Calculated properties

formula	symmetry	system	method	remark	result	lab value
Sr2NbSbO6	R3	-	r²SCAN, an upper bound	-	polar well depth 48.2 meV/atom; polarization switching barrier 48.2 meV/atom	-
Ba2ThSb4	C2/m	-	DFT-r2SCAN	-	volumetric mass density 6.02 g/cm^3; E_coh per atom 3.88 eV atom⁻¹; DOS at E_F 0.354 per eV per atom	-
Cs2PbPBr	Cmmm	-	PET-OMAD-S (machine-learned potential)	-	volume per atom 41.1 Å³/atom	-
Ge2In2O5	P-3m1	-	rVV10	doubtful	orientationally averaged effective hole mass (harmonic average) 1.232 m₀	-
FeF3	P42/mnm	-	r²SCAN+U	-	largest atomic magnetic moment 4.07 μB; magnetisation μ_0M 0.00 T; energy advantage of parallel spin alignment over the best alternative arrangement -91.8 meV per magnetic atom	FeF3 (R-3c): saturation magnetisation = 0.004 T (300 K, weak ferromagnetic moment); FeF3 (pyrochlore, Fd-3m): ordered moment = 3.32 μB (for Fe, neutron diffraction)
Ni3Sn-type La3Al	P63/mmc	-	DFT-r2SCAN	-	E_f -0.26 eV atom⁻¹	-
MgAu4Sn5	Cm	-	DFT-r2SCAN	-	volumetric mass density 9.92 g/cm^3; E_coh per atom 3.37 eV atom⁻¹; DOS at E_F 0.333 per eV per atom	-
dolomite-type SrSn(BO3)2	R-3	temperature: 1200	PET-MAD corrected by r²SCAN, by classical dynamics at 300 K	-	linear thermal expansion coefficient at room temperature from molecular dynamics with a DFT-corrected potential 7.1 ppm/K	-
Ca2AsBr	R-3m	fixed Ca2AsI cell	DFT-PBEsol	-	lowest optical phonon frequency at Γ (imaginary shown as negative) 37.26 1/cm; ⟨ε_∞⟩ 5.891; mean long-wavelength refractive index 2.427	-
SrPdAg4	P-6m2	-	DFT-r2SCAN	-	electrical resistivity due to phonon scattering at room temperature in the direction of highest conductivity, calculated with r²SCAN 5.55 uOhm cm; ratio of the largest to the smallest principal resistivity calculated with r2SCAN 1.4; phonon contribution to the resistivity at 77 K (Ziman formula, r2SCAN meta-GGA) 1.45 uOhm cm; temperature coefficient of resistivity (TCR) due to electron-phonon scattering at room temperature, calculated with r2SCAN 0.343 % per K; electron mean free time in the Drude model at room temperature 22.7 fs; plasma energy ħω_p (r2SCAN) 5.60 eV	-
Ca2LuI6	P2/m	-	r²SCAN+rVV10	-	volumetric mass density 4.86 g/cm^3; E_coh per atom 3.60 eV atom⁻¹	-
PtPd3Ge2Si2	Pm	at 6 GPa	DFT-PBEsol	-	computed band-gap energy 0.00 eV	-